{"compound": "Mg4La4N4SO3", "space_group": "Cm, no. 8", "system": "+4.5% biaxial strain parallel to (001), zero out-of-plane strain", "method": "HSE06", "remark": "doubtful: two programs disagree under PBEsol", "E_strain [meV/atom]": 38.14}
{"compound": "C13H10BrNO", "space_group": "P21, no. 4", "method": "r2SCAN+rVV10", "a-axis hole effective mass [mₑ]": 1.4}
{"compound": "Ca2RuAl3", "space_group": "P63/mmc", "method": "r²SCAN", "mean Bader basin volume V_Bader of Ca [Å³]": 13.9, "mean Bader basin volume V_Bader of Ru [Å³]": 34.5, "mean Bader basin volume V_Bader of Al [Å³]": 18.8}
{"compound": "radium titanium oxide (Ra3Ti2O7)", "space_group": "I4/mmm, no. 139", "method": "r²SCAN", "principal EFG component V_zz at the Ti site [×10²¹ V/m²]": -3.48, "titanium electric field gradient (EFG) asymmetry parameter": 0.00, "magnitude of the Ti quadrupole coupling constant [MHz]": 20.8, "highest Ti NQR frequency [MHz]": 4.45}
{"compound": "BaAgScSe3", "space_group": "P21/m", "system": "Se vacancy, site 2e at 0.73 0.25 0.95", "method": "r2SCAN+rVV10 with HSE06 band edges", "remark": "further charges may be stable", "PL FWHM (300 K, electron capture, initial charge +2) [eV]": 0.38}
{"compound": "silver copper iron fluoride (Ag2CuFeF7)", "space_group": "C2/c, no. 15", "method": "r2SCAN+U", "volume per atom [Å³/atom]": 13.3}
{"compound": "Mg2FeIr5B2", "space_group": "P4/mbm", "system": "(100) surface, ending in B over Ir and, on the other side, ending in Mg over Ir", "method": "r²SCAN", "average surface energy of the two slab faces [J/m^2]": 2.38, "average of the principal surface stresses (mean of both faces, tension positive) [N/m]": 1.4}
{"compound": "Ca-Mg-Ag compound Ca3Mg9Ag2", "space_group": "Immm, no. 71", "method": "r²SCAN", "unscreened intraband plasma energy [eV]": 5.17, "smallest principal Drude plasma energy ħω_p [eV]": 4.88, "lowest volume plasmon energy E_p [eV]": 10.40, "−ε′/ε″ (633 nm)": 1.9, "total solar absorptance of an opaque surface [%]": 18, "light transmittance τ_v of a 10 nm layer [%]": 41}